DFT (LDA) gives InCuPdTi (F-43m, cubic) a cell volume of 238.7 Å³ and a number of atoms in the cell of 16.
DFT-r2SCAN predicts that Al₂Dy₂SrO₇ (I4/mmm, tetragonal) has a cell volume (24 atoms) of 265.0 Å³.
r2SCAN+rVV10 gives KLaTeS (R3m) a cell volume (hexagonal axes, Z = 3) of 398.2 Å³ and a volume per atom of 33.18 Å³.
DFT-r2SCAN predicts that Ho₂TeS₂ (Immm, orthorhombic) has a cell volume of 296.2 Å³, a number of atoms in the cell of 10 and a volume per atom of 29.62 Å³.
PET-MAD-S 1.6 (machine-learned potential) predicts that Ag₄RbFr₃ (Pmmm, orthorhombic) has a cell volume of 352.2 Å³ and a number of atoms in the cell of 8.
DFT-PBEsol gives AlCuSiO₄ (Imma, orthorhombic) a cell volume of 257.8 Å³ and a number of atoms in the cell of 28.
DFT-r2SCAN gives NiRh₂Mo₃ (P-6m2, hexagonal) a cell volume of 84.56 Å³ and a number of formula units Z of 1.
DFT-r2SCAN predicts that Y₈C₂BiPb₃ (Amm2, orthorhombic) has a cell volume of 744.6 Å³ and a number of formula units Z of 2.
DFT-r2SCAN predicts that ordered Ge₀.₁₂₅Si₀.₈₇₅ (Amm2, orthorhombic) has a cell volume of 326.4 Å³ and a number of atoms in the cell of 16.
WC predicts that CoHfLi₂P₂ (P-4m2, tetragonal) has a cell volume (6 atoms) of 95.04 Å³ and a volume per atom of 15.84 Å³.
revPBE predicts that TiCo₂Si (Fm-3m, cubic) has a cell volume of 193.3 Å³ and a number of formula units Z of 4.
DFT-r2SCAN gives Cu₂AgIr (P4/mmm, tetragonal) a cell volume of 54.61 Å³ and a number of formula units Z of 1.